Simulation summary

- La3Cu2Zn7 (space group C2/m): MACE-MPA-0 (machine-learned potential) unit cell volume 460.6 Å³, number of formula units Z 2
- CSbO3 (space group R-3m): DFT (LDA) unit cell volume (hexagonal axes, 30 atoms) 363.4 Å³
- NaCl-type ZnS: revPBE unit cell volume (8 atoms) 138.9 Å³
- Bi3AsSe3O4 (space group Amm2): DFT-PBEsol unit cell volume (Z = 2) 414.3 Å³
- NaTiO(BO3) (space group Pnma): DFT (r2SCAN) unit cell volume 310.2 Å³, number of formula units Z 4
- VSbO3 (space group R-3): DFT (r2SCAN) unit cell volume (hexagonal axes) 468.0 Å³, number of atoms in the cell 30, volume per atom 15.60 Å³
- W2B (space group I4/mcm): DFT (r2SCAN) unit cell volume (Z = 4) 147.1 Å³
- double perovskite Sr2NiMoO6 (space group I4/m): DFT (r2SCAN) unit cell volume (20 atoms) 243.1 Å³
- InScO3 (space group R3c): MACE-MPA-0 (machine-learned potential) unit cell volume (hexagonal axes) 378.7 Å³, number of atoms in the cell 30
- LaCu4Ga (space group F-43m): DFT (r2SCAN) unit cell volume 378.2 Å³, number of formula units Z 4, volume per atom 15.76 Å³
- PbSn2S3 (space group P-3m1): DFT-PBEsol unit cell volume 145.4 Å³, number of atoms in the cell 6
- TaAg (space group P4/nmm): rev-vdW-DF2 unit cell volume (Z = 2) 71.52 Å³
- ZrTiGe2 (space group P-6m2): DFT-PBE unit cell volume 76.46 Å³, number of formula units Z 1
- NaClF2 (space group C2/m): PET-MAD-S 1.6+D3(BJ) (machine-learned potential) unit cell volume 127.5 Å³, number of atoms in the cell 8
- YSc2AlN4 (space group R3m): DFT-PBE unit cell volume (hexagonal axes, 24 atoms) 277.2 Å³
- Li2CdSiS4 (space group I-42m): HSEsol unit cell volume (16 atoms) 320.5 Å³, volume per atom 20.03 Å³
- Al3GaN3As (space group Cm): hybrid DFT (HSE06) unit cell volume (16 atoms) 209.9 Å³
- HfRuI6 (space group P-31m): HSE06+D3 unit cell volume (Z = 1) 303.2 Å³, volume per atom 37.90 Å³
- Cs3Hg2CdCl9 (space group P-3m1): r2SCAN+rVV10 unit cell volume 436.8 Å³, number of atoms in the cell 15
- Pb2NiN2 (space group Fmmm): DFT-PBEsol (remark: doubtful: it relaxed to a cell whose proportions differ from the given one's by over 8%) unit cell volume 336.4 Å³, number of atoms in the cell 20
- HfTi2B6 (space group P6/mmm): DFT (r2SCAN) unit cell volume 81.14 Å³, number of atoms in the cell 9
- TiNb5Sb2 (space group P-4m2): SG4 unit cell volume (Z = 1) 142.5 Å³
- PbSbAsO6 (space group P312): WC unit cell volume 124.1 Å³, number of formula units Z 1
- AlIn2GaP4 (space group Pm): DFT (r2SCAN) unit cell volume 183.4 Å³, number of atoms in the cell 8
- ZnGePSb (space group Pmm2): DFT-PBE unit cell volume (4 atoms) 99.41 Å³
- MgGaSiAs3 (space group P222_1): r2SCAN+rVV10 unit cell volume (24 atoms) 550.8 Å³
- C16H13ClO2S (space group P-1): r2SCAN+rVV10 unit cell volume (Z = 2) 643.5 Å³
- Ag2Cu3Al8 (space group Cmmm): MACE-MPA-0 (machine-learned potential) unit cell volume 433.7 Å³, number of formula units Z 2, volume per atom 16.68 Å³
- PuIn3 (space group P4/mmm): DFT (r2SCAN) (remark: not the ground state) unit cell volume (4 atoms) 100.1 Å³, volume per atom 25.03 Å³
- AgIn5Se8 (space group P-42m): r2SCAN+rVV10 unit cell volume (Z = 1) 395.5 Å³, volume per atom 28.25 Å³
- zinc-blende SiC: DFT (r2SCAN) unit cell volume 82.54 Å³, number of atoms in the cell 8
- MnP-type PdGe: DFT (LDA) unit cell volume 123.4 Å³, number of atoms in the cell 8